Simulation summary

Compound & Space group & Method & Remark & Total spin moment per formula unit [μB] \\
\hline
K2NaScBr6 & Fm-3m & r2SCAN+rVV10 & - & 0.00 \\
La4SnSi & P21/m & r2SCAN & - & 0.17 \\
Ag6Si2O7 & C2/m & r2SCAN & - & 0.00 \\
Fe4Ni7Cu & P-1 & r2SCAN & - & 16.51 \\
K2MnF6 & P-3m1 & r2SCAN+U & - & 0.00 \\
Nb3CoAl3Ga2 & P-62m & r2SCAN & another spin order may be lower & 1.91 \\
Bi2WO6 & Pca21 & r2SCANh & - & 0.00 \\
Hf5Co2Ni10 & Imm2 & r2SCAN & - & 2.70 \\
Cu2MnSiSe4 & Fmm2 & OFR2 & - & 0.00 \\
ZnGa2Te4 & I-42m & r2SCAN+rVV10 & - & 0.00 \\
Mg4VO5 & I4/mmm & r2SCAN+U & - & 0.00 \\
MgMnSi & P4/nmm & rVV10 & other calculations of this phase find no net moment & 1.70 \\
CuSbF6 & R-3 & PBEsol & - & 0.09 \\
Cu2AlBSe4 & Pc & r2SCAN & - & 0.00 \\
CaTa11N12 & R32 & r2SCAN & the magnetic order is undecided & 2.72 \\
Fe2Pt & P4/mmm & r2SCAN & - & 6.38 \\
Co2MnSiO6 & P-1 & r2SCAN+U & - & 4.0 \\
CeB4 & P4/mbm & revPBE+D3 & - & 0.00 \\
CsNa2LaBi2 & Pmmn & r2SCAN & - & 0.00 \\
Ra3Tc2O9 & R-3m & r2SCAN & - & 2.00 \\
ScFeB4 & Pbam & r2SCAN & - & 0.00 \\
Zr6SiBr8Cl4 & P-1 & r2SCAN & - & 0.00 \\
La2CoGaO6 & R-3 & r2SCAN & - & 0.00 \\
PbFeVO5 & C2/m & PBE+U & - & 0.00 \\
Si3PS & C2/m & r2SCAN+rVV10 & - & 0.00 \\
KLaTc2O6 & Pmma & r2SCAN & - & 0.00 \\
ZrSnO4 & P2/c & r2SCAN+rVV10 & - & 0.00 \\
Tl24Zn7GeCl40 & I-4m2 & HSEsol & - & 0.00 \\
Bi3Sb & Pnma & r2SCAN+D4 & - & 0.00 \\
Fe2TeO6 & P321 & r2SCAN+rVV10 & - & 0.00 \\
MnFe6Co & I4/mmm & PBE & another spin order may be lower & 16.85 \\
BaTi2AlO6 & Cm & r2SCAN & another spin order may be lower & 1.0 \\